DFT results

rev-vdW-DF2 gives W3S4Se2 (P3m1) a formation energy from the elements of -0.81 eV atom⁻¹.
r2SCAN gives Ba$_{2}$Zn$_{5}$Sn$_{3}$ (Ibam) a shortest Zn–Zn distance of 2.63 Å, a NN Zn–Sn separation of 2.74 Å and a NN Ba–Zn separation of 3.48 Å.
r2SCAN predicts that Ca10(PO4)6Te (P-3) (at 300 K) has a lattice thermal conductivity (k$_{L}$) of 1.2 W/(m K), an isotopically pure lattice thermal conductivity of 1.2 W/(m K), a lattice thermal conductivity κ$_{L}$ for 100 nm grains of 1.2 W/(m K), a lattice thermal diffusivity α$_{L}$ of 0.55 mm²/s, an isochoric volumetric heat capacity of 2.20 MJ/(m³ K) and a C$_{v}$-weighted anharmonic phonon linewidth as % of frequency of 3.9.
r2SCAN+U and HSE06 predicts that CrB2O4 (C2/c) has a static ε$_{r}$ of 8.1.
rev-vdW-DF2 gives ordered Si$_{0.25}$Ge$_{0.75}$SSe (Imm2) (remark: doubtful: it includes the strain energy of another functional's geometry) a formation energy from the elements of -0.35 eV atom⁻¹.
HSE06 predicts that the Y$_{Zr}$–Al$_{Zr}$ pair in ordered Hf$_{0.5}$Zr$_{0.5}$O$_{2}$ (Pc) (ordered alloy) (remark: the host may rearrange around Al_Zr–Y_Zr(+1)) has a donor level (0/+1) above E$_{v}$ of 0.51 eV and a donor level (0/+1) below E$_{c}$ of 5.07 eV.
r2SCAN+rVV10 gives BaIn$_{2}$Sb$_{2}$ (R$\bar{3}$m) a shortest In–In distance of 2.78 Å, a NN In–Sb separation of 2.90 Å and a NN Ba–Sb separation of 3.49 Å.
r2SCAN gives LaMnRuSi$_{2}$ (I$\bar{4}$m2) a NN Mn–Si separation of 2.43 Å, a NN Ru–Si separation of 2.43 Å and a NN La–Si separation of 3.19 Å.
r2SCAN + SOC predicts that Ge$_{3}$TeSe$_{2}$ (P3m1) (remark: The undoped crystal's own electrons and holes change the coefficient by 10 μV/K or more up to 10¹⁸ per cm³ at 600 K and up to 10¹⁹ at 900 K, and the second set's often at heavier doping and lower temperature too. Those values, of which some even have their sign reversed, hang on the gap, and on giving electrons and holes the same relaxation time. r2SCAN usually makes a gap too narrow. HSE06 gives these bands a gap of 0.55 eV) has an intrinsic Seebeck coefficient along the a axis at 300 K of 204 μV/K, an intrinsic Seebeck coefficient along the a axis at 600 K of 62 μV/K, an intrinsic Seebeck coefficient along the c axis at 600 K of -401 μV/K and an intrinsic Seebeck coefficient along the c axis at 900 K of -251 μV/K.
r2SCAN predicts that RbInMo$_{2}$O$_{8}$ (Pnma) has a 4p-projected electron count per Rb site in the occupied bands of 6.0, a DOS-weighted average of E − E$_{VBM}$ over occupied Rb 4p states of -7.98 eV, a 5s-projected electron count per In site in the occupied bands of 0.5, a DOS-weighted average of E − E$_{VBM}$ over occupied In 5s states of -5.18 eV, a 5p-projected electron count per In site in the occupied bands of 0.7 and a DOS-weighted average of E − E$_{VBM}$ over occupied In 5p states of -3.53 eV.
rSCAN gives a neutral Y-on-Sc antisite in YScAlInN4 (P2/m) (32-atom cell, from the pure elements) (remark: doubtful: it includes the strain energy of another functional's geometry) a defect formation enthalpy ΔH$_{f}$ of 0.84 eV.
r2SCAN+U gives BaDyCo$_{4}$O$_{7}$ (Cmc2$_{1}$) a splitting between the top valence band and the next same-spin band of 0.00 eV.
r2SCAN + SOC gives electrons in ZnBeS2 (Cm) a Seebeck coefficient at 900 K and a carrier concentration of 1e+18 cm⁻³ of -633 μV/K, a Seebeck coefficient at 900 K and a carrier concentration of 1e+19 cm⁻³ of -436 μV/K, a Seebeck coefficient at 900 K and a carrier concentration of 1e+20 cm⁻³ of -245 μV/K and a Seebeck coefficient at 900 K and a carrier concentration of 1e+21 cm⁻³ of -91 μV/K.
r2SCAN+U gives YMoO$_{4}$ (C2/c) a θ$_{CW}$ of -10 K.
r2SCAN gives Sr4Hg3Tl (I4/mmm) a bulk elastic modulus of 33 GPa.
r2SCAN gives alpha-Li$_{3}$AlF$_{6}$ an electron Fröhlich parameter α$_{e}$ of 4.46, an electron polaron stabilization energy of 339 meV, a polaron-renormalized electron effective mass of 2.1 m_0, a Frohlich coupling strength for holes of 12.9 and an average LO phonon energy of 71 meV.
HSE06 predicts that Cs$_{2}$NbNiS$_{4}$ (Fddd) has a max. abs. magnetic moment per Ni atom (within atomic spheres) of 0.92 μ_B.
r2SCAN with HSE06 band edges predicts that Ni on Al's site in Ag2Al2TeS3 (C2) (remark: further charges may be stable) has an acceptor level (−1/0) above E$_{v}$ of 1.05 eV and an acceptor level (−1/0) below E$_{c}$ of 1.55 eV.
r2SCAN+rVV10 gives InP(110) on a LaCuOSe(102) substrate a work of separation (WoS) of 0.824 J m⁻², a shortest interfacial contact distance of 2.23 Å and an interface dipole potential step ΔV of 1.06 eV.
HSE06 predicts that K2Fe(SO4)2·2H2O (P-1) has a computed VBM–CBM gap of 4.35 eV.
HSE06 predicts that a (110)-oriented surface of MgHf$_{3}$N (Cmcm) (9.4 Å thick) has a workfunction of 3.19 eV.
HSE06 gives Ba$_{2}$Ti$_{6}$O$_{11}$N$_{2}$ (Cm) a computed VBM–CBM gap of 3.08 eV.
r2SCAN predicts that Bi$_{2}$Zr$_{2}$O$_{7}$ (P2$_{1}$2$_{1}$2$_{1}$) has an elastic shear modulus of 54 GPa and a Young's modulus of 132 GPa.
r2SCAN gives Y2Ru4IrB4 (Fmmm) a free-carrier plasma energy without interband screening of 3.27 eV, a smallest eigenvalue of the unscreened plasma frequency tensor of 2.62 eV, an energy of the lowest-lying plasmon of 20.51 eV, a total solar absorptance of an opaque surface of 45 %, a VLT (10 nm film) of 33 % and a hyperbolic window width of 0.00 eV.